DFT results

Q: What does r²SCAN give for tetragonal Zr2TiO6 [P42/mnm]?
A: The G is 104 GPa and the E is 270 GPa.

Q: What does r²SCAN give for Hf2ZrO [Cc]?
A: The G is 77.3 GPa, the E is 198 GPa, the Poisson's ratio σ is 0.28, the density ρ is 11.1 g/cm3, the inverse volume compressibility is 152 GPa and the universal anisotropy index (5G_V/G_R + K_V/K_R − 6) is 0.29.